DFT results

| Formula | Space group | Case | Method | Mean isomer shift against Ir metal [mm/s] |
|---|---|---|---|---|
| Ir₇Sr₃Zn₂ | R3̄m, rhombohedral | 193Ir Mössbauer spectrum | r2SCAN meta-GGA | 0.96 |
| Ir₈MgSr₃ | R3m, rhombohedral | 193Ir Mössbauer spectrum | r2SCAN meta-GGA | 1.18 |
| Ir₅V₃ | Amm2, orthorhombic | 193Ir Mössbauer spectrum | r2SCAN meta-GGA | 0.94 |
| Co3RuIr4 | P4/mmm | 193Ir Mössbauer spectrum | r2SCAN meta-GGA | 0.68 |
| MnIr3 | I4/mmm | 193Ir Mössbauer spectrum | r2SCAN meta-GGA | 0.42 |
| CuIr₆Rh₅ | Immm, orthorhombic | 193Ir Mössbauer spectrum | r2SCAN meta-GGA | 0.42 |
| Ir₂Si₂Sm | P4/nmm, tetragonal | 193Ir Mössbauer spectrum | r2SCAN meta-GGA | 0.67 |
| monoclinic BaIrO3 | C2/m | 193Ir Mössbauer spectrum | r2SCAN meta-GGA | -1.06 |